Simulation summary

r²SCAN predicts that Cd2Na3SbS6 (C2/m) has an E_hull of 15 meV per atom, a cohesive energy of 3.02 eV/atom, a volumetric mass density of 3.97 g cm⁻³ and a formation energy E_f calculated with spin–orbit coupling (SOC) of -0.879 eV/atom. r²SCAN gives PuRhAcO6 (P312) an E_hull of 70 meV per atom, a cohesive energy of 5.78 eV/atom, a volumetric mass density of 8.19 g cm⁻³ and a formation energy E_f calculated with spin–orbit coupling (SOC) of -2.581 eV/atom. r2SCAN+rVV10 gives C9H11BrN2O3 (P-1) an E_hull of 230 meV per atom, a cohesive energy of 4.72 eV/atom and a volumetric mass density of 1.83 g cm⁻³. r2SCAN+U gives NiSn3P4O16 (Pm) an E_hull of 113 meV per atom, a volumetric mass density of 4.38 g cm⁻³ and a formation energy E_f calculated with spin–orbit coupling (SOC) of -2.094 eV/atom. r2SCAN+rVV10 predicts that Y2SmTl3Se6 (C2/m) (remark: 4f levels left out) has an E_hull of 1 meV per atom, a volumetric mass density of 6.78 g cm⁻³ and a formation energy E_f calculated with spin–orbit coupling (SOC) of -1.572 eV/atom. r²SCAN predicts that Ba2Cu2O5 (Pna21) has an E_hull of 28 meV per atom, a cohesive energy of 4.64 eV/atom and a volumetric mass density of 5.26 g cm⁻³. r2SCAN+rVV10 predicts that Ca(NH2SO3)2·4H2O (C2/c) has an E_hull of 65 meV per atom, a cohesive energy of 3.98 eV/atom and a volumetric mass density of 2.08 g cm⁻³. r2SCAN+rVV10 predicts that PuAuI6 (P-1) has an E_hull of 35 meV per atom, a cohesive energy of 2.73 eV/atom, a volumetric mass density of 6.49 g cm⁻³ and a formation energy E_f calculated with spin–orbit coupling (SOC) of -0.669 eV/atom. r²SCAN predicts that NaCrSe2O8 (C2/m) has an E_hull of 0.0 meV per atom, a cohesive energy of 3.97 eV/atom and a volumetric mass density of 3.83 g cm⁻³. r2SCAN+rVV10 gives Au3Sb2F18 (P21/c) an E_hull of 0.0 meV per atom, a cohesive energy of 3.26 eV/atom, a volumetric mass density of 6.10 g cm⁻³ and a formation energy E_f calculated with spin–orbit coupling (SOC) of -1.832 eV/atom. r²SCAN gives Tl2SrMgF6 (C2/m) an E_hull of 45 meV per atom, a cohesive energy of 4.44 eV/atom, a volumetric mass density of 6.38 g cm⁻³ and a formation energy E_f calculated with spin–orbit coupling (SOC) of -3.105 eV/atom. r2SCAN+rVV10 predicts that OsRb6P4 (P63mc) has an E_hull of 32 meV per atom, a cohesive energy of 2.92 eV/atom, a volumetric mass density of 3.64 g cm⁻³ and a formation energy E_f calculated with spin–orbit coupling (SOC) of -0.397 eV/atom. r2SCAN+U+rVV10 gives Mn2Sb3O5I3 (P-1) an E_hull of 0.0 meV per atom, a volumetric mass density of 5.19 g cm⁻³ and a formation energy E_f calculated with spin–orbit coupling (SOC) of -1.339 eV/atom. r2SCAN+rVV10 predicts that Tl5In2GaSe8 (P-42m) has an E_hull of 7 meV per atom, a cohesive energy of 3.19 eV/atom, a volumetric mass density of 7.37 g cm⁻³ and a formation energy E_f calculated with spin–orbit coupling (SOC) of -0.549 eV/atom. r2SCAN+rVV10 predicts that ZnAgKSe2 (Cmme) has an E_hull of 43 meV per atom, a cohesive energy of 3.03 eV/atom and a volumetric mass density of 4.72 g cm⁻³. r2SCAN+U gives Sr2CrO4Cl (Pbcm) an E_hull of 0.0 meV per atom and a volumetric mass density of 3.90 g cm⁻³. r²SCAN predicts that aluminium sulfide (Fddd) has an E_hull of 56 meV per atom, a cohesive energy of 4.40 eV/atom and a volumetric mass density of 2.78 g cm⁻³. Experimentally, Al2S3 (P61) has a cohesive energy of 4.59 eV per atom (heats of formation). Experimentally, Al2S3 (hexagonal, P63mc) has a density of 2.37 g/cm³. r2SCAN+U gives Cs2CaPuCl6 (Fm-3m) an E_hull of 6 meV per atom and a volumetric mass density of 3.74 g cm⁻³. r2SCAN+rVV10 predicts that C11H11N3O2 (Cc) has an E_hull of 219 meV per atom, a cohesive energy of 5.00 eV/atom and a volumetric mass density of 1.45 g cm⁻³. r²SCAN gives monosodium phosphoramidate (P63) an E_hull of 0.0 meV per atom, a cohesive energy of 4.29 eV/atom and a volumetric mass density of 2.31 g cm⁻³. r2SCAN+rVV10 predicts that C28H24N2O4S2 (P-1) has an E_hull of 235 meV per atom, a cohesive energy of 5.08 eV/atom and a volumetric mass density of 1.45 g cm⁻³. r2SCAN+rVV10 predicts that C2H3CuN4S (P21/c) has an E_hull of 314 meV per atom, a cohesive energy of 4.34 eV/atom and a volumetric mass density of 2.56 g cm⁻³. r2SCAN+U+rVV10 predicts that Mn3TeO8 (C2/m) has an E_hull of 1 meV per atom, a volumetric mass density of 5.49 g cm⁻³ and a formation energy E_f calculated with spin–orbit coupling (SOC) of -1.707 eV/atom. r2SCAN+rVV10 predicts that InCd2Cs3Br8 (P-3m1) has an E_hull of 79 meV per atom, a cohesive energy of 2.79 eV/atom and a volumetric mass density of 4.10 g cm⁻³.